Simulation summary

* Mn2Bi3 (R-3c, #167): DFT (PBEsol) cell volume (hexagonal axes, Z = 6) 715.0 Å³
* Ba3SiO5 (I4/mcm): DFT (r2SCAN) cell volume 600.5 Å³, number of formula units Z 4
* vacancy-ordered double perovskite Rb2HfBr6 (Fm-3m, #225): r2SCAN+rVV10 cell volume 1182 Å³, number of atoms in the cell 36, volume per atom 32.82 Å³
* Rb4H4TeS3 (Cm, #8): hybrid DFT (HSE06) cell volume 641.9 Å³, number of atoms in the cell 24
* In2O (Pn-3m): DFT (PBE) cell volume 134.4 Å³, number of formula units Z 2
* KSnF3 (P2_1/m, #11): DFT (PBEsol) cell volume 198.7 Å³, number of formula units Z 2
* vaesite (NiS2): DFT (PBEsol) cell volume (Z = 4) 168.4 Å³
* Li2Zn2PSb (R3m): hybrid DFT (HSE06) cell volume (hexagonal axes) 333.7 Å³, number of formula units Z 3, volume per atom 18.54 Å³
* rhombohedral NiF3 (R-3c, #167): hybrid DFT (HSE06) cell volume (hexagonal axes) 271.8 Å³, number of atoms in the cell 24, volume per atom 11.33 Å³
* Li2RhZn (F-43m, #216): DFT (r2SCAN) cell volume 209.8 Å³, number of formula units Z 4
* Cu2Ga2O5 (P4/mmm): DFT (r2SCAN) cell volume (9 atoms) 117.8 Å³, volume per atom 13.09 Å³
* C6H5ClN2 (P-1, #2): r2SCAN+D3(BJ) cell volume 316.5 Å³, number of atoms in the cell 28